First-principles data

- Bi2SCl (space group R-3m), temperature: 300, doping: 20: scattering in proportion to the density of states in r2SCAN with spin-orbit coupling n-type Seebeck coefficient S (n = 10²⁰ cm⁻³, T = 300 K, scattering rate ∝ DOS) -4 μV/K, S (p = 10²⁰ cm⁻³, T = 300 K, τ⁻¹ ∝ DOS) 45 μV/K